{"compound": "α-SnWO4", "method": "r²SCAN+rVV10", "unit cell volume (Z = 4) [Å³]": 325.0, "volume per atom [Å³]": 13.54}
{"compound": "Hf3Nb2Al3N", "space_group": "P63/mcm, No. 193", "method": "DFT-r2SCAN", "unit cell volume [Å³]": 300.2, "number of atoms in the cell": 18}
{"compound": "BaZrO3", "space_group": "Cmmm", "method": "DFT-PBEsol", "unit cell volume (20 atoms) [Å³]": 299.3}
{"compound": "Tl3In3SnI8", "space_group": "R-3m, No. 166", "method": "r²SCAN+rVV10", "unit cell volume (hexagonal axes) [Å³]": 1958, "number of atoms in the cell": 45}
{"compound": "Ti4SiC2As", "space_group": "P-6m2, No. 187", "method": "DFT-r2SCAN", "unit cell volume (8 atoms) [Å³]": 104.7}
{"compound": "KNaCu2Br4", "space_group": "I222, No. 23", "method": "DFT-PBEsol", "unit cell volume [Å³]": 448.0, "number of atoms in the cell": 16, "volume per atom [Å³]": 28.00}
{"compound": "LiCeBrCl4", "space_group": "C2/m, No. 12", "method": "r²SCAN+rVV10", "unit cell volume (28 atoms) [Å³]": 746.8}
{"compound": "alpha-quartz GeO2", "method": "DFT (LDA)", "unit cell volume (Z = 3) [Å³]": 112.8}
{"compound": "Ag2GaVTe4", "space_group": "I-4, No. 82", "method": "PET-OMat-S (machine-learned potential)", "unit cell volume (Z = 2) [Å³]": 502.3}
{"compound": "NaBiZr2O6", "space_group": "Imm2, No. 44", "method": "SCAN+rVV10", "unit cell volume [Å³]": 266.1, "number of atoms in the cell": 20}
{"compound": "TiNb3Se6", "space_group": "P6322", "method": "r²SCAN+rVV10", "unit cell volume (Z = 2) [Å³]": 408.0, "volume per atom [Å³]": 20.40}
{"compound": "SiHfO4", "space_group": "P4/nbm, No. 125", "method": "DFT-PBEsol", "unit cell volume [Å³]": 113.8, "number of formula units Z": 2}